Within HSE06, Ca2Ni3PtSb4 (P-4m2) is found to have a theoretical band gap of 0.0 eV.
monoclinic SnHg$_{3}$Se$_{2}$F$_{6}$ (C2/m, monoclinic) was studied in r2SCAN, where its theoretical band gap equals 2.9 eV.
Within AM05, NbMo (Cmmm) is found to have a theoretical band gap of 0.0 eV.
Within LC-ωPBE, 2H-SnS2 (P-3m1) is found to have a theoretical band gap of 7.1 eV. Experimentally, SnS2 (P-3m1) has a band gap of 2.2 eV (n-type).
Within r2SCAN, Zr5AsS4 (Immm) is found to have a theoretical band gap of 0.0 eV.
Within DD-RSH-CAM, tetragonal Ga$_{2}$InP$_{3}$ (I$\bar{4}$m2, tetragonal) (-1.2% biaxial strain in the (001) plane) is found to have a theoretical band gap of 2.1 eV.
orthorhombic Ga$_{4}$Pt$_{2}$ScY (Amm2, orthorhombic) was studied in r2SCAN, where its theoretical band gap equals 0.0 eV.
Pd6Au3In (P21/m) was studied in HSE06, where its theoretical band gap equals 0.0 eV.
Within HSE06, orthorhombic InPbCaLiSe$_{4}$ (Imma, orthorhombic) is found to have a theoretical band gap of 0.2 eV.
Cu2CrCl6 (R3) (on the lattice of Cu2MoCl6) was studied in vdW-DF2, where its theoretical band gap equals 0.0 eV.
cubic Ir$_{2}$NiTe$_{4}$ (Fd$\bar{3}$m, cubic) was studied in HSE06, where its theoretical band gap equals 0.0 eV.
BaCuGa (P-6m2) (on the lattice of BaPdGa) was studied in vdW-DF3-opt1, where its theoretical band gap equals 0.0 eV.
Within r2SCAN, the (10-10) surface of Ru5Co (R32) (8.0 Å film) is found to have a theoretical band gap of 0.0 eV.
Within BEEF-vdW, lillianite Bi$_{2}$Pb$_{3}$S$_{6}$ is found to have a theoretical band gap of 0.9 eV.
orthorhombic CrRb$_{2}$BrCl$_{3}$ (Aea2, orthorhombic) was studied in r2SCAN+U+rVV10, where its theoretical band gap equals 1.3 eV.
Within HSEsol, Mo2Ru (I4/mmm) is found to have a theoretical band gap of 0.0 eV.